Simulation summary

At the r2SCAN+rVV10 with HSE06 band edges level, a film of CuRhO₂(101̄4) (R3̄m) on BaS(100) (Fm3̄m) shows a valence offset (film less substrate) of 0.396 eV and a conduction offset (film less substrate) of -0.378 eV.

At the DFT-HSE06 level, monoclinic Br₃Cd₂F (C2/m) shows a calculated least direct gap of 4.08 eV and a calculated band gap with spin-orbit coupling of 4.00 eV.

According to PET-OMAD-S (machine-learned potential), VW2B2 (P4/mbm) has a lowest optical phonon at the zone centre (negative if imaginary) of 125.1 cm⁻¹.

According to DFT-r2SCAN, CdBe7S5Se3 (P3m1) (+0.5% biaxial strain in the (0001) plane) has a lowest optical phonon at the zone centre (negative if imaginary) of 38.61 cm⁻¹, a mean electronic relative permittivity of 5.299, a long-wavelength refractive index (mean over directions) of 2.302 and a birefringence (extraordinary less ordinary index) of 0.044.

According to DFT-r2SCAN, Na3NiMn3S8 (R-3m) has a nearest neighbours (Ni–S) of 2.36 Å, a nearest neighbours (Mn–S) of 2.40 Å and a nearest neighbours (Na–S) of 2.81 Å.

According to r2SCAN+DMFT at 600 K with a fixed double counting, paramagnetic, tetragonal Cr₂Si₂Sm (P4/mmm) (remark: 4f levels left out; 4f moments left out) has a paramagnet's gap by DMFT of 0.0 eV, an instantaneous local moment by DMFT of 3.39 μB and a lasting local moment by DMFT of 3.03 μB.

According to r2SCAN with spin–orbit coupling, holes in cubic Ca₂FN (Fd3̄m) (remark: The holes are so heavy that they may hop rather than move in bands, which the calculation assumes) has a Seebeck coefficient at 900 K (doping 1e+18 per cm³) of 932 μV/K, a Seebeck coefficient at 900 K (doping 1e+19 per cm³) of 734 μV/K, a Seebeck coefficient at 900 K (doping 1e+20 per cm³) of 535 μV/K and a Seebeck coefficient at 900 K (doping 1e+21 per cm³) of 336 μV/K.

At the DFT-r2SCAN level, tetragonal Fe₈Mn₄Y (I4/mmm) shows a mean Bader basin volume (Y) of 14.8 Å³, a mean Bader basin volume (Mn) of 12.9 Å³ and a mean Bader basin volume (Fe) of 13.7 Å³.

According to DFT-r2SCAN, rhombohedral Co₈Cu₄SiSn₃ (R3̄m) (remark: doubtful) has a formation energy of 0.13 eV per atom.

At the DFT-r2SCAN level, orthorhombic MgSe₄TeZn₄ (Imm2) shows a formation energy of -0.88 eV per atom.

According to r2SCAN+rVV10, trigonal Br₂ClFr₃ (P3̄m1) has a nearest neighbours (Fr–Cl) of 3.55 Å and a nearest neighbours (Fr–Br) of 3.67 Å.

At the DFT-r2SCAN level, a neutral Si-on-Se antisite (site 2 of 2) in tetragonal Se₃SiY₄ (I4/mmm) (periodic cell with 32 atoms) shows a mean outward shift of the defect site's first shell of neighbours of -0.079 Å and a largest shift of a host atom of 0.089 Å.

At the r2SCAN+rVV10 and r2SCAN level, monoclinic CdMg₂Se₃ (Cc) shows an electron Frohlich coupling of 0.664, an electron polaron binding of 22 meV, an electron polaron mass of 0.22 m_e, a hole Frohlich coupling of 1.66 and a hole polaron binding of 57 meV.

At the r2SCAN+rVV10 level, InSb(100) (F4̄3m) on BaSnO₃(100) (Pm3̄m) shows a work of separation of 1.05 J/m², a shortest distance across of 2.16 Å and an interface dipole of 0.338 eV.

According to DFT (LDA), monoclinic N₂TiZr (Cm) (remark: doubtful: it includes the strain energy of another functional's geometry) has an energy relative to the C2 order of -8.969 meV/atom.

According to r2SCAN with HSE06 band edges, Ge on As's site in Cu6Hg3As4S12 (R3) (site 3a at 0 0 0.31) has a transition level above valence band (0/-1) of 0.04 eV and a transition level below conduction band (0/-1) of 1.21 eV.

According to DFT-PBEsol, Sr2Pd3In (R-3m) has a formation energy of -0.64 eV per atom.

At the r2SCAN+U level, tetragonal BaF₈K₂U (I4̄m2) shows a sizes of spin moments (with spin-orbit coupling, U) of 1.61 μB and a net spin moment (with spin-orbit coupling) of 1.90 μB per formula unit.

According to DFT-r2SCAN, orthorhombic B₈V₃W₃ (Pmm2) has a states at the Fermi level per eV per atom of its element (V 3d) of 0.83, a states at the Fermi level per eV per atom of its element (W 5d) of 0.46 and a states at the Fermi level per eV per atom of its element (B 2p) of 0.067.

At the DFT-r2SCAN level, tetragonal AuIn₄Ni (P4/mmm) shows a lattice constant a of 4.435 Å, a lattice constant c of 6.572 Å, a density of 9.185 g/cm³ and a mean distance to the nearest neighbour of 2.709 Å.

According to DFT-r2SCAN, monoclinic BaSr₅ (C2/m) has a density of 2.75 g/cm³.

At the DFT-r2SCAN level, tetragonal BaCu₄Zn₉ (I4/mcm) shows a volume of 15.5 Å³ per atom.

According to DFT-PBEsol, rhombohedral CoMo₂NiSi₂ (R3m) has a lowest optical phonon at the zone centre (negative if imaginary) of 107.6 cm⁻¹.

At the DFT-r2SCAN level, orthorhombic GaRhS₃ (Pnma) shows a highest polar longitudinal frequency of 417 cm-1.

At the r2SCAN with spin–orbit coupling level, electron carriers in orthorhombic F₆Mg₂Zn (Pnnm) shows a Seebeck coefficient at 600 K (doping 1e+18 per cm³) of -508 μV/K, a Seebeck coefficient at 600 K (doping 1e+19 per cm³) of -312 μV/K and a Seebeck coefficient at 600 K (doping 1e+20 per cm³) of -134 μV/K.

At the DFT-r2SCAN level, tetragonal Ag₂AlGaS₄ (I4̄) shows a lattice constant a of 5.745 Å, a lattice constant c of 10.36 Å, a density of 4.281 g/cm³ and a mean distance to the nearest neighbour of 2.339 Å.

At the DFT-r2SCAN level, LaZnGa3 (I-4m2) shows a resistivity times mean free path, ρλ (along c) of 38.81 10⁻¹⁶ Ω m².

At the DD-RSH-CAM level, the H interstitial in tetragonal Ba₃O₇Sn₂ (I4/mmm) shows a transition level above valence band (+1/-1) of 4.46 eV and a transition level below conduction band (+1/-1) of 0.38 eV.

According to DFT-r2SCAN, orthorhombic Cu₃Pd₅ (Cmmm) has a shear modulus of 49.8 GPa, a Young's modulus of 136 GPa, a Poisson ratio of 0.37, a density of 10.9 g/cm³, a hydrostatic bulk modulus of 176 GPa and a universal anisotropy index of 1.9.

According to AM05, rhombohedral Br₃Cs₃MoO₃ (R3) (remark: doubtful: it includes the strain energy of another functional's geometry) has a formation energy of -1.99 eV per atom.

At the r2SCAN+rVV10 level, cubic Bi₃Ca₄ (I4̄3d) shows a nearest neighbours (Ca–Bi) of 3.23 Å.

At the r2SCAN and r2SCAN+rVV10 level, defect chalcopyrite Ga₂Te₄Zn shows a highest polar longitudinal frequency of 226 cm-1.